First-principles data

With HSE06 + spin-orbit coupling, we obtain for cubic Y$_2$ZnS$_4$ (Fd$\bar{3}$m, No. 227) a relaxation-time-normalized electrical conductivity of the undoped crystal at 900 K of 0.00029 ×10¹⁸ per Ω m s.
Calculations on Ag2PbO2 (C2/c) with r²SCAN + spin-orbit coupling yield a relaxation-time-normalized electrical conductivity of the undoped crystal at 900 K of 0.00078 ×10¹⁸ per Ω m s.
Calculations on Ag2SiTe3 (Cmc21) with r²SCAN + spin-orbit coupling (remark: The undoped crystal's own electrons and holes change the coefficient by 10 μV/K or more up to 10¹⁹ per cm³ at 900 K, and the second set's often at heavier doping and lower temperature too. Those values hang on the gap, and on giving electrons and holes the same relaxation time. r2SCAN usually makes a gap too narrow. HSE06 gives these bands a gap of 1.12 eV) yield a relaxation-time-normalized electrical conductivity of the undoped crystal at 600 K of 0.0028 ×10¹⁸ per Ω m s and a relaxation-time-normalized electrical conductivity of the undoped crystal at 900 K of 0.069 ×10¹⁸ per Ω m s.
With HSE06 + spin-orbit coupling, we obtain for WP2 (Cmc21) an intrinsic a-axis conductivity normalised by the relaxation time τ at 300 K of 100 ×10¹⁸ per Ω m s, an intrinsic a-axis conductivity normalised by the relaxation time τ at 600 K of 100 ×10¹⁸ per Ω m s, an intrinsic a-axis conductivity normalised by the relaxation time τ at 900 K of 110 ×10¹⁸ per Ω m s, an intrinsic electrical conductivity in the b direction divided by the relaxation time at 300 K of 66 ×10¹⁸ per Ω m s, an intrinsic electrical conductivity in the b direction divided by the relaxation time at 600 K of 66 ×10¹⁸ per Ω m s and an intrinsic electrical conductivity in the b direction divided by the relaxation time at 900 K of 69 ×10¹⁸ per Ω m s.
Calculations on orthorhombic CuVO$_4$ (Imma, No. 74) with r²SCAN + spin-orbit coupling (remark: The undoped crystal's own electrons and holes change the coefficient by 10 μV/K or more up to 10¹⁹ per cm³ at 600 K and up to 10²⁰ at 900 K, and the second set's often at heavier doping and lower temperature too. Those values hang on the gap, and on giving electrons and holes the same relaxation time. r2SCAN usually makes a gap too narrow. HSE06 gives these bands a gap of 1.88 eV) yield a relaxation-time-normalized electrical conductivity of the undoped crystal at 300 K of 0.0011 ×10¹⁸ per Ω m s, a relaxation-time-normalized electrical conductivity of the undoped crystal at 600 K of 0.22 ×10¹⁸ per Ω m s and a relaxation-time-normalized electrical conductivity of the undoped crystal at 900 K of 1.5 ×10¹⁸ per Ω m s.
With HSE06 + spin-orbit coupling, we obtain for K2AuP (Cmcm) a relaxation-time-normalized electrical conductivity of the undoped crystal at 900 K of 0.0020 ×10¹⁸ per Ω m s.
Calculations on monoclinic BaCuSi$_2$P$_3$ (P2$_1$/m, No. 11) with HSE06 + spin-orbit coupling yield a relaxation-time-normalized electrical conductivity of the undoped crystal at 600 K of 8.1e-05 ×10¹⁸ per Ω m s and a relaxation-time-normalized electrical conductivity of the undoped crystal at 900 K of 0.0056 ×10¹⁸ per Ω m s.
With r²SCAN + spin-orbit coupling, we obtain for IrGa2 (Cmcm) (remark: The undoped crystal's own electrons and holes change the coefficient by 10 μV/K or more up to 10²¹ per cm³ at 300 K, up to 10²¹ at 600 K and up to 10²¹ at 900 K, and the second set's often at heavier doping and lower temperature too. Those values hang on the overlap, and on giving electrons and holes the same relaxation time. HSE06 gives these bands no gap) a relaxation-time-normalized electrical conductivity of the undoped crystal at 300 K of 390 ×10¹⁸ per Ω m s, a relaxation-time-normalized electrical conductivity of the undoped crystal at 600 K of 380 ×10¹⁸ per Ω m s and a relaxation-time-normalized electrical conductivity of the undoped crystal at 900 K of 380 ×10¹⁸ per Ω m s.
Calculations on tetragonal IrGa$_3$ (P4$_2$/mnm, No. 136) with HSE06 + spin-orbit coupling yield a relaxation-time-normalized electrical conductivity of the undoped crystal at 300 K of 2.3 ×10¹⁸ per Ω m s, a relaxation-time-normalized electrical conductivity of the undoped crystal at 600 K of 4.9 ×10¹⁸ per Ω m s and a relaxation-time-normalized electrical conductivity of the undoped crystal at 900 K of 8.4 ×10¹⁸ per Ω m s.
With HSE06 + spin-orbit coupling, we obtain for orthorhombic ordered Hg$_{0.5}$Zn$_{0.5}$S (Pmn2$_1$, No. 31) a relaxation-time-normalized electrical conductivity of the undoped crystal at 900 K of 0.00062 ×10¹⁸ per Ω m s.
Calculations on triclinic CdSnGeAsP (P1, No. 1) with HSE06 + spin-orbit coupling yield an undoped electrical conductivity over relaxation time along the best-conducting direction at 300 K of 0.84 ×10¹⁸ per Ω m s, an undoped electrical conductivity over relaxation time along the best-conducting direction at 600 K of 3.3 ×10¹⁸ per Ω m s, an undoped electrical conductivity over relaxation time along the best-conducting direction at 900 K of 6.9 ×10¹⁸ per Ω m s, a second-largest eigenvalue of the σ/τ tensor at zero doping and 300 K of 0.53 ×10¹⁸ per Ω m s, a second-largest eigenvalue of the σ/τ tensor at zero doping and 600 K of 2.2 ×10¹⁸ per Ω m s and a second-largest eigenvalue of the σ/τ tensor at zero doping and 900 K of 5.2 ×10¹⁸ per Ω m s.
Calculations on monoclinic AgMg$_2$InSe$_4$ (Cm, No. 8) with HSE06 + spin-orbit coupling yield an undoped electrical conductivity over relaxation time along the best-conducting direction at 600 K of 0.00013 ×10¹⁸ per Ω m s, an undoped electrical conductivity over relaxation time along the best-conducting direction at 900 K of 0.0088 ×10¹⁸ per Ω m s, a second-largest eigenvalue of the σ/τ tensor at zero doping and 600 K of 7.7e-05 ×10¹⁸ per Ω m s, a second-largest eigenvalue of the σ/τ tensor at zero doping and 900 K of 0.0053 ×10¹⁸ per Ω m s, a smallest principal value of intrinsic σ/τ at 600 K of 5.8e-05 ×10¹⁸ per Ω m s and a smallest principal value of intrinsic σ/τ at 900 K of 0.0040 ×10¹⁸ per Ω m s.
With r²SCAN + spin-orbit coupling, we obtain for triclinic RhPS$_4$ (P$\bar{1}$, No. 2) (remark: The undoped crystal's own electrons and holes change the coefficient by 10 μV/K or more up to 10¹⁸ per cm³ at 900 K, and the second set's often at heavier doping and lower temperature too. Those values hang on the gap, and on giving electrons and holes the same relaxation time. r2SCAN usually makes a gap too narrow. HSE06 gives these bands a gap of 2.11 eV) a relaxation-time-normalized electrical conductivity of the undoped crystal at 900 K of 0.0040 ×10¹⁸ per Ω m s.
Calculations on hexagonal PrAgPb (P6$_3$mc, No. 186) with r²SCAN + spin-orbit coupling (remark: The undoped crystal's own electrons and holes change the coefficient by 10 μV/K or more up to 10²⁰ per cm³ at 300 K, up to 10²⁰ at 600 K and up to 10²⁰ at 900 K, and the second set's often at heavier doping and lower temperature too. Those values, of which some even have their sign reversed, hang on the overlap, and on giving electrons and holes the same relaxation time. r2SCAN can close a real gap. In the DFT code and without spin-orbit coupling, HSE06 gives these bands no gap) yield an intrinsic a-axis conductivity normalised by the relaxation time τ at 300 K of 51 ×10¹⁸ per Ω m s, an intrinsic a-axis conductivity normalised by the relaxation time τ at 600 K of 52 ×10¹⁸ per Ω m s, an intrinsic a-axis conductivity normalised by the relaxation time τ at 900 K of 53 ×10¹⁸ per Ω m s, a conductivity-to-relaxation-time ratio (undoped, c direction, 300 K) of 19 ×10¹⁸ per Ω m s, a conductivity-to-relaxation-time ratio (undoped, c direction, 600 K) of 22 ×10¹⁸ per Ω m s and a conductivity-to-relaxation-time ratio (undoped, c direction, 900 K) of 26 ×10¹⁸ per Ω m s.
Calculations on monoclinic Nb$_2$NiSe$_2$S$_4$ (C2/m, No. 12) with r²SCAN + spin-orbit coupling (remark: The undoped crystal's own electrons and holes change the coefficient by 10 μV/K or more up to 10²¹ per cm³ at 300 K, up to 10²¹ at 600 K and up to 10²¹ at 900 K, and the second set's often at heavier doping and lower temperature too. Those values, of which some even have their sign reversed, hang on the overlap, and on giving electrons and holes the same relaxation time. r2SCAN can close a real gap. HSE06 gives these bands no gap) yield a smallest principal value of intrinsic σ/τ at 300 K of 1.7 ×10¹⁸ per Ω m s, a smallest principal value of intrinsic σ/τ at 600 K of 1.8 ×10¹⁸ per Ω m s and a smallest principal value of intrinsic σ/τ at 900 K of 2.0 ×10¹⁸ per Ω m s.
Calculations on monoclinic BiTeSe$_3$ (P2$_1$/m, No. 11) with r²SCAN + spin-orbit coupling (remark: The undoped crystal's own electrons and holes change the coefficient by 10 μV/K or more up to 10²¹ per cm³ at 300 K, up to 10²¹ at 600 K and up to 10²¹ at 900 K, and the second set's often at heavier doping and lower temperature too. Those values, of which some even have their sign reversed, hang on the overlap, and on giving electrons and holes the same relaxation time. r2SCAN can close a real gap. HSE06 gives these bands no gap) yield an undoped electrical conductivity over relaxation time along the best-conducting direction at 300 K of 160 ×10¹⁸ per Ω m s, an undoped electrical conductivity over relaxation time along the best-conducting direction at 600 K of 170 ×10¹⁸ per Ω m s, an undoped electrical conductivity over relaxation time along the best-conducting direction at 900 K of 180 ×10¹⁸ per Ω m s, a second-largest eigenvalue of the σ/τ tensor at zero doping and 300 K of 52 ×10¹⁸ per Ω m s, a second-largest eigenvalue of the σ/τ tensor at zero doping and 600 K of 51 ×10¹⁸ per Ω m s and a second-largest eigenvalue of the σ/τ tensor at zero doping and 900 K of 50 ×10¹⁸ per Ω m s.
With r²SCAN + spin-orbit coupling, we obtain for tetragonal ordered Hg$_{0.5}$Cd$_{0.5}$Te (P$\bar{4}$m2, No. 115) (remark: The undoped crystal's own electrons and holes change the coefficient by 10 μV/K or more up to 10¹⁸ per cm³ at 300 K, up to 10¹⁹ at 600 K and up to 10¹⁹ at 900 K, and the second set's often at heavier doping and lower temperature too. Those values, of which some even have their sign reversed, hang on the gap, and on giving electrons and holes the same relaxation time. r2SCAN usually makes a gap too narrow. HSE06 gives these bands a gap of 0.45 eV) an intrinsic a-axis conductivity normalised by the relaxation time τ at 300 K of 0.16 ×10¹⁸ per Ω m s, an intrinsic a-axis conductivity normalised by the relaxation time τ at 600 K of 0.67 ×10¹⁸ per Ω m s, an intrinsic a-axis conductivity normalised by the relaxation time τ at 900 K of 1.4 ×10¹⁸ per Ω m s, a conductivity-to-relaxation-time ratio (undoped, c direction, 300 K) of 0.15 ×10¹⁸ per Ω m s, a conductivity-to-relaxation-time ratio (undoped, c direction, 600 K) of 0.65 ×10¹⁸ per Ω m s and a conductivity-to-relaxation-time ratio (undoped, c direction, 900 K) of 1.4 ×10¹⁸ per Ω m s.
With HSE06 + spin-orbit coupling, we obtain for CuCo4GaS8 (F-43m) a relaxation-time-normalized electrical conductivity of the undoped crystal at 900 K of 0.0014 ×10¹⁸ per Ω m s.
Calculations on tetragonal Cd$_4$BeTe$_5$ (I$\bar{4}$, No. 82) with r²SCAN + spin-orbit coupling yield a relaxation-time-normalized electrical conductivity of the undoped crystal at 900 K of 0.00087 ×10¹⁸ per Ω m s.
With HSE06 + spin-orbit coupling, we obtain for CdGa2SnAs4 (I-42m) a relaxation-time-normalized electrical conductivity of the undoped crystal at 300 K of 9.2e-06 ×10¹⁸ per Ω m s, a relaxation-time-normalized electrical conductivity of the undoped crystal at 600 K of 0.0085 ×10¹⁸ per Ω m s and a relaxation-time-normalized electrical conductivity of the undoped crystal at 900 K of 0.11 ×10¹⁸ per Ω m s.
With HSE06 + spin-orbit coupling, we obtain for trigonal SrAg$_2$Se$_2$ (P$\bar{3}$m1, No. 164) a relaxation-time-normalized electrical conductivity of the undoped crystal at 900 K of 0.00080 ×10¹⁸ per Ω m s.
With HSE06 + spin-orbit coupling, we obtain for monoclinic Ag$_2$BiScS$_4$ (P2/m, No. 10) a relaxation-time-normalized electrical conductivity of the undoped crystal at 600 K of 6.8e-05 ×10¹⁸ per Ω m s and a relaxation-time-normalized electrical conductivity of the undoped crystal at 900 K of 0.0068 ×10¹⁸ per Ω m s.
Calculations on tetragonal Bi$_2$Cu$_2$O$_2$TeSe (P4mm, No. 99) with HSE06 + spin-orbit coupling yield an intrinsic a-axis conductivity normalised by the relaxation time τ at 600 K of 1.3 ×10¹⁸ per Ω m s, an intrinsic a-axis conductivity normalised by the relaxation time τ at 900 K of 4.7 ×10¹⁸ per Ω m s and a conductivity-to-relaxation-time ratio (undoped, c direction, 900 K) of 0.40 ×10¹⁸ per Ω m s.
Calculations on monoclinic ordered GeSe$_{0.5}$S$_{0.5}$ (P2$_1$/m, No. 11) with r²SCAN + spin-orbit coupling (remark: The undoped crystal's own electrons and holes change the coefficient by 10 μV/K or more up to 10¹⁸ per cm³ at 900 K, and the second set's often at heavier doping and lower temperature too. Those values hang on the gap, and on giving electrons and holes the same relaxation time. r2SCAN usually makes a gap too narrow. HSE06 gives these bands a gap of 1.52 eV) yield an undoped electrical conductivity over relaxation time along the best-conducting direction at 600 K of 0.00016 ×10¹⁸ per Ω m s, an undoped electrical conductivity over relaxation time along the best-conducting direction at 900 K of 0.015 ×10¹⁸ per Ω m s, a second-largest eigenvalue of the σ/τ tensor at zero doping and 600 K of 7.4e-05 ×10¹⁸ per Ω m s, a second-largest eigenvalue of the σ/τ tensor at zero doping and 900 K of 0.0077 ×10¹⁸ per Ω m s, a smallest principal value of intrinsic σ/τ at 600 K of 5.9e-05 ×10¹⁸ per Ω m s and a smallest principal value of intrinsic σ/τ at 900 K of 0.0067 ×10¹⁸ per Ω m s.